DFT results

Ca2Fe6O11 (space group R-3m); HSE; unit cell volume (hexagonal axes) 842.5 Å³; number of formula units Z 3
CdHgS2 (space group R-3m, rhombohedral); HSE12s+SOC; unit cell volume (hexagonal axes) 246.1 Å³; number of formula units Z 3
dysprosium oxide (Dy2O3) (space group P-3m1, trigonal); r2SCAN+rVV10; unit cell volume (5 atoms) 66.50 Å³; volume per atom 13.30 Å³
La3GaSi (space group P21/m); r²SCAN; unit cell volume (10 atoms) 281.1 Å³
YNiPt (space group Imma, orthorhombic); r²SCAN; unit cell volume 202.2 Å³; number of atoms in the cell 12; volume per atom 16.85 Å³
PbCd4SeTe4 (space group R3m); GGA-PBEsol; unit cell volume (hexagonal axes) 1051 Å³; number of formula units Z 3
ScPb2PO6 (space group P4/mmm, tetragonal); r²SCAN; unit cell volume (Z = 1) 120.7 Å³
Sc6AlSn (space group P4/mmm); BEEF-vdW; unit cell volume 177.7 Å³; number of formula units Z 1
MgZn2O3 (space group Pmm2, orthorhombic); r²SCAN; unit cell volume (12 atoms) 141.6 Å³
In4P2AsSb (space group Pmm2, orthorhombic); GGA-PBE; unit cell volume 236.6 Å³; number of formula units Z 1
RhIr5Al6 (space group P4/mmm, tetragonal); GGA-PBEsol; unit cell volume (12 atoms) 160.0 Å³; volume per atom 13.33 Å³
NbW2CN2 (space group P3m1, trigonal); GGA-PBEsol; unit cell volume 62.31 Å³; number of atoms in the cell 6
LiAgLu2Te4 (space group P2/m, monoclinic); HSE; unit cell volume 224.2 Å³; number of formula units Z 1
Y2Cu2MgS5 (space group C2/m); r2SCAN+rVV10; unit cell volume (20 atoms) 366.4 Å³
Ca2PtIn8 (space group P4/mmm, tetragonal); r²SCAN; unit cell volume 268.3 Å³; number of atoms in the cell 11
K2TiWO6 (space group R3m, rhombohedral); PET-OMAD-S (machine-learned potential); unit cell volume (hexagonal axes, 30 atoms) 363.3 Å³; volume per atom 12.11 Å³